Calculated properties

Task: estimate the r²SCAN result for Al2 Ba1 Sn2 Sr2 [Immm, orthorhombic].
Answer: Fermi-level DOS projected onto Ba 5d orbitals (per eV per Ba atom) 0.58, Fermi-level DOS projected onto Sr 4d orbitals (per eV per Sr atom) 0.28, Fermi-level DOS projected onto Al 3p orbitals (per eV per Al atom) 0.23, Fermi-level DOS projected onto Sn 5s orbitals (per eV per Sn atom) 0.002 and Fermi-level DOS projected onto Sn 5p orbitals (per eV per Sn atom) 0.15